Y3Si4 [#63], Ge-for-Si substitution (Ge_Si) (next to 2 Si), 1-in-16 replacement by PBEsol → DOS near E_F (about ±0.4 eV) 0.385 states/eV per atom